Calculated properties

CuAuSe4 [No. 11]
functional: r²SCAN
C44: 26.5 GPa
C55: 22.8 GPa
C66: 26.2 GPa
C15: 1.2 GPa
C25: 2.3 GPa
C35: 14.6 GPa

La7Ru3 [No. 62]
functional: r²SCAN
C11: 70.6 GPa
C12: 23.6 GPa
C13: 33.9 GPa
C22: 58.1 GPa
C23: 28.2 GPa
C33: 62.3 GPa

YSc2Te4 [No. 12]
functional: r²SCAN+rVV10
C11: 79.1 GPa
C12: 31.9 GPa
C13: 34.8 GPa
C22: 82.7 GPa
C23: 27.6 GPa
C33: 81.8 GPa

CaMg14MnO16 [No. 123]
functional: r²SCAN+U
C11: 296 GPa
C12: 95.5 GPa
C13: 93.4 GPa
C33: 290 GPa
C44: 138 GPa
C66: 140 GPa